First-principles data

| compound | symmetry | case | theory | remark | result |
|---|---|---|---|---|---|
| CaAg₅Cd | #119 | - | GGA-PBEsol | - | calculated density 8.47 g/cm^3; energy relative to competing phases 6 meV per atom; electronic density of states at the Fermi level N(EF) 0.30 per eV per atom |
| AuTaH₆ | #166 | - | SevenNet-0 (machine-learned potential) | doubtful: it relaxed to a cell whose proportions differ from the given one's by over 8%; without LO-TO splitting | maximum zone-center phonon frequency (no LO-TO splitting) 1804 cm-1 |
| Tb3Cu4Sn2Ge2 | Immm | (121) surface | r²SCAN | - | CH₄ adsorption energy ΔE_ads in the molecular state from r2SCAN -0.30 eV |
| PbZrO₃ | #55 | - | r²SCAN | - | ΔHf -2.71 eV atom⁻¹ |